Computed values

Mg8IrIn2 (Immm), 193Ir Mössbauer spectrum | r²SCAN | isomer shift against Ir metal (Ir): 0.46 mm/s
monoclinic IrZn₄Ga (#15), 193Ir Mössbauer effect | r²SCAN | isomer shift against Ir metal (Ir): -0.85 mm/s
tetragonal RuIrPdPt (#99), 193Ir Mössbauer effect | r²SCAN | isomer shift against Ir metal (Ir): 0.56 mm/s
tetragonal GdIr₄B₄ (#86), 193Ir Mössbauer effect | r²SCAN | isomer shift against Ir metal (Ir): 0.11 mm/s
orthorhombic SrIrAl₂ (#63), 193Ir Mössbauer effect | r²SCAN | isomer shift against Ir metal (Ir): 1.24 mm/s
C15 YbIr₂, 193Ir Mössbauer effect | r²SCAN | isomer shift against Ir metal (Ir): 1.21 mm/s
orthorhombic TaMnCoIr (#47), 193Ir Mössbauer effect | r²SCAN | isomer shift against Ir metal (Ir): 1.38 mm/s
orthorhombic Ca₃Ir₂Zn₃ (#62), 193Ir Mössbauer effect | r²SCAN | isomer shift against Ir metal (Ir): 1.15 mm/s
monoclinic Ba₈IrPtAu₂ (#10), 193Ir Mössbauer effect | r²SCAN | isomer shift against Ir metal (Ir): 3.06 mm/s
tetragonal Sc₄IrAu₃ (#123), 193Ir Mössbauer effect | r²SCAN | isomer shift against Ir metal (Ir): 1.38 mm/s
hexagonal Sc₂Ir₃Ga (#194), 193Ir Mössbauer effect | r²SCAN | isomer shift against Ir metal (Ir): 0.65 mm/s
tetragonal Co₁₄IrPt (#123), 193Ir Mössbauer effect | r²SCAN | isomer shift against Ir metal (Ir): 0.81 mm/s